C22H28F2O9 [C2]; r2SCAN+rVV10; electron effective mass along [010] 0.86 m₀
FeNi2Se3 [P2_1/m]; r2SCAN+rVV10; magnetization 0.26 T; spin polarization ratio at the Fermi level 52 %
AsGaIn2Sb2 [P3m1], (0001) biaxial strain, ε_∥ = +1.5%, ε_⊥ = 0; SevenNet-0+D3(BJ) (machine-learned potential); lowest optical-branch frequency at the BZ center (negative for an imaginary mode) 21.43 1/cm
SbU [Pm-3m]; r2SCAN+rVV10; interband part of Im ε(ω) at a photon energy of 0.5 eV 36; interband part of Im ε(ω) at a photon energy of 0.75 eV 23; interband part of Im ε(ω) at a photon energy of 1 eV 27; interband part of Im ε(ω) at a photon energy of 1.25 eV 27; interband part of Im ε(ω) at a photon energy of 1.5 eV 23; interband part of Im ε(ω) at a photon energy of 2 eV 20
PdInIrO6 [P-31c]; r2SCAN meta-GGA; largest local spin moment inside an integration sphere 0.76 μ_B
monoclinic LiO3V [C2/c], hole-type charge carriers; HSE06 with spin–orbit coupling (remark: The holes are so heavy that they may hop rather than move in bands, which the calculation assumes); Seebeck coefficient at 900 K and a carrier concentration of 1e+18 cm⁻³ 861 μV K⁻¹; Seebeck coefficient at 900 K and a carrier concentration of 1e+19 cm⁻³ 663 μV K⁻¹; Seebeck coefficient at 900 K and a carrier concentration of 1e+20 cm⁻³ 464 μV K⁻¹; Seebeck coefficient at 900 K and a carrier concentration of 1e+21 cm⁻³ 266 μV K⁻¹
Al3In3P5Sb [Cm]; PBEsol+D3 (remark: doubtful: it includes the strain energy of another functional's geometry); heat of formation -0.3 eV atom⁻¹
AlO4Ta [C2/m], interstitial H (H_i), at the chemical potential limit most favorable to the defect; r2SCAN with HSE06 band edges; defect formation energy ΔH_D,q (q = +1, E_F = E_V) -2.41 eV; defect formation energy ΔH_D,q (q = -1, E_F = E_V) 6.36 eV